Computed values

formula & system & method & S (AMSET, p = 10¹⁹ cm⁻³, T = 600 K) [μV/K] \\
\hline
sulvanite-type copper tantalum telluride & temperature: 600, bands: hse06, carriers: holes, doping: 19 & AMSET without the carriers' screening of phonons (r2SCAN's bands fitted to HSE06's, with spin-orbit coupling) & 366 \\